DFT results

Within DFT-r2SCAN, triclinic Pd8BiSb2 [P-1] is found to have a quadrupole coupling size (Sb) of 127 MHz and a highest NQR line (Sb) of 35.6 MHz.

tetragonal HfZrNi2Cu2In2 [P-4m2] was studied in DFT-r2SCAN, where its quadrupole coupling size (Zr) equals 1.50 MHz, its highest NQR line (Zr) equals 0.450 MHz, its field gradient Vzz (Ni) equals 0.25 ×10²¹ V/m², its field gradient's asymmetry (Ni) equals 0.86, its quadrupole coupling size (Ni) equals 0.980 MHz and its highest NQR line (Ni) equals 0.547 MHz.

orthorhombic Bi2ScIrO8 [Cmmm] was studied in DFT-r2SCAN, where its quadrupole coupling size (Sc) equals 31.3 MHz and its highest NQR line (Sc) equals 6.70 MHz.

Within DFT-r2SCAN, orthorhombic CuZn2 [Cmcm] is found to have a quadrupole coupling size (Zn) of 1.46 MHz and a highest NQR line (Zn) of 0.406 MHz.